Computed values

G0W0@r2SCAN gives Cu3SiO4 (space group I-42m, no. 121) a splitting of the conduction edge between the spins by G0W0 from r2SCAN of 0.00 eV and a splitting of the valence edge between the spins by G0W0 from r2SCAN of 0.00 eV.